TmTl(110)/Ba4As2O(001), lattice match 2
functional: r2SCAN+rVV10
remark: this method failed a lab check: work of separation
separation work: 0.919 J/m^2

P31c Ge3N4(10-10) on P-3m1 SrMg2As2(10-11)
functional: r2SCAN+rVV10
separation work: 1.74 J/m^2
minimum interfacial distance: 2.00 Å
interfacial dipole shift: 1.12 eV